Calculated properties

Calculations on BaP₂O₆ (P2₁/c, #14) (calculated at 300 K) with r2SCAN yield a frequency below which heat is carried (50%) of 56 cm-1 and a frequency below which heat is carried (90%) of 501 cm-1. Calculations on Ruddlesden-Popper Ba2SnO4 (I4/mmm) (at 300 K) with r2SCAN yield a frequency below which heat is carried (50%) of 55 cm-1 and a frequency below which heat is carried (90%) of 262 cm-1. Calculations on Ba3Ta2MoO9 (P-3m1) (at 300 K) with r2SCAN+U yield a frequency below which heat is carried (50%) of 71 cm-1 and a frequency below which heat is carried (90%) of 265 cm-1. With r2SCAN, we obtain for SrLu₂O₄ (strontium lutetium oxide) (Pnma, #62) (calculated at 600 K) a frequency below which heat is carried (50%) of 61 cm-1 and a frequency below which heat is carried (90%) of 151 cm-1. With r2SCAN, we obtain for InGaAl2O6 (C2/c) (at 300 K) a frequency below which heat is carried (50%) of 65 cm-1 and a frequency below which heat is carried (90%) of 219 cm-1. With r2SCAN, we obtain for ZnMnGa₄S₈ (zinc manganese gallium sulfide) (P4̄, #81) (calculated at 300 K) a frequency below which heat is carried (50%) of 48 cm-1 and a frequency below which heat is carried (90%) of 79 cm-1. Calculations on Mg₂Ga₂Se₅ (magnesium gallium selenide) (P3̄m1, #164) (calculated at 600 K) with r2SCAN+rVV10 yield a frequency below which heat is carried (50%) of 54 cm-1 and a frequency below which heat is carried (90%) of 101 cm-1. Calculations on Ni₉O₁₀ (nickel oxide) (P1̄, #2) (calculated at 300 K) with r2SCAN+U yield a frequency below which heat is carried (50%) of 83 cm-1 and a frequency below which heat is carried (90%) of 178 cm-1. Calculations on PbAlO₄B (Pnma, #62) (calculated at 300 K) with r2SCAN yield a frequency below which heat is carried (50%) of 51 cm-1 and a frequency below which heat is carried (90%) of 298 cm-1. Calculations on orthorhombic antiperovskite Sr₃SiO (calculated at 300 K) with r2SCAN+rVV10 yield a frequency below which heat is carried (50%) of 62 cm-1 and a frequency below which heat is carried (90%) of 149 cm-1. Calculations on double perovskite CaBa₂TeO₆ (calculated at 600 K) with r2SCAN yield a frequency below which heat is carried (50%) of 75 cm-1 and a frequency below which heat is carried (90%) of 281 cm-1. Calculations on K₂O₂ (potassium oxide) (Cmce, #64) (calculated at 300 K) with r2SCAN yield a frequency below which heat is carried (50%) of 56 cm-1 and a frequency below which heat is carried (90%) of 153 cm-1. Calculations on MnNa₂SiO₄ (Pc, #7) (calculated at 600 K) with r2SCAN+U yield a frequency below which heat is carried (50%) of 54 cm-1 and a frequency below which heat is carried (90%) of 139 cm-1. Calculations on Cu₂InCrO₄ (copper indium chromium oxide) (P3̄m1, #164) (calculated at 300 K) with r2SCAN+U yield a frequency below which heat is carried (50%) of 58 cm-1 and a frequency below which heat is carried (90%) of 201 cm-1. With r2SCAN, we obtain for TiMnCoSi (titanium manganese cobalt silicide) (F4̄3m, #216) (calculated at 300 K) a frequency below which heat is carried (50%) of 193 cm-1 and a frequency below which heat is carried (90%) of 301 cm-1. With r2SCAN, we obtain for V₃S (vanadium sulfide) (I4̄2m, #121) (calculated at 600 K) a frequency below which heat is carried (50%) of 80 cm-1 and a frequency below which heat is carried (90%) of 180 cm-1. With r2SCAN, we obtain for Cu₂O₃ (copper oxide) (Fdd2, #43) (calculated at 600 K) a frequency below which heat is carried (50%) of 86 cm-1 and a frequency below which heat is carried (90%) of 177 cm-1. With r2SCAN+rVV10, we obtain for Ba₂SrS₃ (barium strontium sulfide) (P3̄m1, #164) (calculated at 300 K) a frequency below which heat is carried (50%) of 42 cm-1 and a frequency below which heat is carried (90%) of 105 cm-1. Calculations on AgY₃SiS₇ (P6₃, #173) (calculated at 300 K) with r2SCAN yield a frequency below which heat is carried (50%) of 50 cm-1 and a frequency below which heat is carried (90%) of 110 cm-1. Calculations on hexagonal NbB₂ (calculated at 600 K) with r2SCAN yield a frequency below which heat is carried (50%) of 151 cm-1 and a frequency below which heat is carried (90%) of 470 cm-1. With r2SCAN+rVV10, we obtain for Cs₂Sn₂O₃ (cesium tin oxide) (Pnma, #62) (calculated at 300 K) a frequency below which heat is carried (50%) of 28 cm-1 and a frequency below which heat is carried (90%) of 203 cm-1. With r2SCAN+rVV10, we obtain for Cs₂ReCl₆ (cesium rhenium chloride) (Fm3̄m, #225) (calculated at 300 K) a frequency below which heat is carried (50%) of 28 cm-1 and a frequency below which heat is carried (90%) of 51 cm-1. Calculations on Zr₅Ge₄ (zirconium germanide) (P4₁2₁2, #92) (calculated at 300 K) with r2SCAN yield a frequency below which heat is carried (50%) of 59 cm-1 and a frequency below which heat is carried (90%) of 142 cm-1. Calculations on AgSi₂BO₆ (C2/c, #15) (calculated at 600 K) with r2SCAN yield a frequency below which heat is carried (50%) of 203 cm-1 and a frequency below which heat is carried (90%) of 636 cm-1. Calculations on SmSeO₃Cl (Pnma, #62) (calculated at 300 K) with r2SCAN yield a frequency below which heat is carried (50%) of 41 cm-1 and a frequency below which heat is carried (90%) of 169 cm-1. With r2SCAN+rVV10, we obtain for Cu2MoSe4 (P-42m) (at 600 K) a frequency below which heat is carried (50%) of 41 cm-1 and a frequency below which heat is carried (90%) of 90 cm-1. With r2SCAN+U, we obtain for Co₅AlO₈ (cobalt aluminum oxide) (R3̄m, #166) (calculated at 300 K) a frequency below which heat is carried (50%) of 100 cm-1 and a frequency below which heat is carried (90%) of 260 cm-1. With r2SCAN, we obtain for A15 SnMo₃ (Pm3̄n, #223) (calculated at 600 K) a frequency below which heat is carried (50%) of 106 cm-1 and a frequency below which heat is carried (90%) of 199 cm-1. Calculations on Ca2WO5 (C2) (at 600 K) with r2SCAN yield a frequency below which heat is carried (50%) of 56 cm-1 and a frequency below which heat is carried (90%) of 383 cm-1. Calculations on SbOF3 (P-1) (at 300 K) with r2SCAN+rVV10 yield a frequency below which heat is carried (50%) of 31 cm-1 and a frequency below which heat is carried (90%) of 187 cm-1. Calculations on VZrSi₂O₇ (C2, #5) (calculated at 300 K) with r2SCAN+U yield a frequency below which heat is carried (50%) of 72 cm-1 and a frequency below which heat is carried (90%) of 224 cm-1. With r2SCAN, we obtain for MgZrPd2Sb2 (I-42d) (at 600 K) a frequency below which heat is carried (50%) of 47 cm-1 and a frequency below which heat is carried (90%) of 100 cm-1.